crystal, method, interface energy [J/m²]
Ga2AsP(110) with a Eu overlayer, r2SCAN, -2.34
YAu on SiGe(001), r2SCAN, 0.08
ZnO(0001) with a VPd2 overlayer, r2SCAN, 0.65
AlAs(001) with a Bi overlayer, r2SCAN, 0.82
SiGe(100) with a Ta2Si overlayer, r2SCAN, 1.36
HfGa2 on 6H-SiC(0001), r2SCAN, 1.91
GaP(100) with a NiSi overlayer, r2SCAN, 1.32
K on β-Ga2O3(-201), r2SCAN, -0.41
Zr2Ni on 3C-SiC(110), r2SCAN, 1.31
6H-SiC(0001) with an IrSn2 overlayer, r2SCAN, 1.60
InAlAs2(001) with an AuIn2 overlayer, r2SCAN, 1.01
ZnS(001) with an Au overlayer, r2SCAN, 0.952
LaIr2 on AlSb(110), r2SCAN, 0.40
Ge(110) with a V3Pd overlayer, r2SCAN, 0.42
AlN(000-1) with an In overlayer, r2SCAN, 1.66
InP(100) with a RuO2 overlayer, r2SCAN, -2.30
"Si(110) with an YSi overlayer, with segregated As", r2SCAN, 0.67
CdZnTe2(110) with a Nb3Ge overlayer, r2SCAN, 0.89
Si(100) with a Ti3Ga overlayer, r2SCAN, 0.14
H-terminated diamond(111) with a V3Si overlayer, r2SCAN, 1.43
Ge(111) with a ZrGe2 overlayer, r2SCAN, 1.08
"Si(100) with a Zr2Si overlayer, with segregated Sn", r2SCAN, 0.67
Ti3AlC2 on GaN(000-1), r2SCAN, -1.75
GaN(10-10) with a Ti2In5 overlayer, r2SCAN, 0.53
Ge(111) with a Ni3Si overlayer, r2SCAN, 0.837
LaPb3 on GaAs(001), r2SCAN, -0.16
Nb6C5 on ZnO(000-1), r2SCAN, -1.27
AlGaN2(000-1) with a Be overlayer, r2SCAN, -0.38
β-Ga2O3(010) with a Re2P overlayer, r2SCAN, 2.30
NiB on β-Ga2O3(010), r2SCAN, 1.08
Ge(111) with a HfSn overlayer, r2SCAN, 0.13
"Si(100) with a TaSi2 overlayer, with segregated Sr", r2SCAN, 1.41